| Compound | Symmetry | Functional | Compression modulus [GPa] |
|---|---|---|---|
| Ca₃Ga₄O₉ | Cmm2 | r2SCAN meta-GGA | 104 |